glassy Te-Sb-Se (10 at.% Sb and 8 at.% Se, balance Te) | r2SCAN with HSE06's shift (remark: a learned potential made the glass) | n at 1550 nm: 5.049
amorphous As26In12Te62 | r2SCAN with HSE06's shift (remark: a learned potential made the glass) | n at 1550 nm: 4.311
glassy Te-Ge-As (36 at.% Ge and 26 at.% As, balance Te) | r2SCAN with HSE06's shift (remark: a learned potential made the glass) | n at 1550 nm: 4.571
amorphous Ge32Te68 | r2SCAN with HSE06's shift (remark: a learned potential made the glass) | n at 1550 nm: 4.735
glassy Se-Sb-Ge (34 at.% Sb and 12 at.% Ge, balance Se) | r2SCAN with HSE06's shift (remark: a learned potential made the glass) | n at 1550 nm: 3.426
glassy Te-Ga-S (29 at.% Ga and 12 at.% S, balance Te) | r2SCAN with HSE06's shift (remark: a learned potential made the glass) | n at 1550 nm: 3.809